Calculated properties

FeSbY4 [No. 15]
functional: r2SCAN
Y 4d partial density of states at the Fermi level per eV per Y atom: 0.52
Fe 3d partial density of states at the Fermi level per eV per Fe atom: 0.42
Sb 5s partial density of states at the Fermi level per eV per Sb atom: 0.012
Sb 5p partial density of states at the Fermi level per eV per Sb atom: 0.080

Mg5Sr3Zn6 [No. 71]
functional: r2SCAN
compression modulus: 38 GPa

KLi2SeCl [I4mm]
functional: RS-DDH
calculated band-gap energy: 4.80 eV

perovskite potassium magnesium trifluoride, S atom occupying a F lattice site (S_F), in the growth that favours it most
functional: r2SCAN with HSE06 band edges
remark: further charges may be stable
formation energy for E_F in the middle of the band gap: 3.32 eV

BeCu2GeTe4(1 0 3) surface [No. 82], outermost layer Te, subsurface Cu, Te and Ge and, on the other side, outermost layer Cu, subsurface Te
functional: r2SCAN+rVV10
γ_avg: 0.72 J/m²
mean tensile surface stress averaged over in-plane directions: 1.1 N/m

O9Ti2V4 [No. 165]
functional: r2SCAN+U
shear elastic modulus: 96.0 GPa
tensile modulus: 250 GPa
lateral contraction ratio ν: 0.30
density: 4.77 g/cm3
inverse volume compressibility: 209 GPa
Ranganathan–Ostoja-Starzewski anisotropy index: 0.09

CBrN [Pmmn], -0.8% biaxial strain in the (010) plane
functional: HSE06+BSE
binding energy of the lowest zero-momentum exciton: 2.456 eV
excitation energy of the lowest-lying bright excitonic state: 4.142 eV
n(589 nm) with excitonic effects: 1.788

BiGeLiS4 [No. 126]
functional: r2SCAN+rVV10
mean atomic volume: 22.5 Å³ per atom